Simulation summary

ZnMoN₂ [P-3m1, #164]; HISS; calculated bandgap energy 0.00 eV